formula; space group; theory; result
CsHg2; No. 74; PBEsol; lowest zone-center optical phonon frequency (negative if imaginary) 26.27 cm⁻¹
Sc2Zr2Ag; No. 139; r2SCAN; "Sc 3d PDOS at EF (states/eV/Sc atom) 1.38; Zr 4d PDOS at EF (states/eV/Zr atom) 1.45; Ag 4d PDOS at EF (states/eV/Ag atom) 0.051"